| Formula | Space group | Theory | Cell volume V (hexagonal axes, 42 atoms) [Å³] | Volume per atom [Å³] |
|---|---|---|---|---|
| Pd₃Li₂TeO₈ | R-3m | DFT-PBE | 520.9 | 12.40 |